Q: What does SevenNet-0 (machine-learned potential) give for Sb4N3F3 (C2/m)?
A: The cell volume V (20 atoms) is 328.8 Å³.

Q: What does GGA-PBEsol give for Cu2GeSe3 (Cmc21)?
A: The cell volume V is 508.6 Å³ and the number of formula units Z is 4.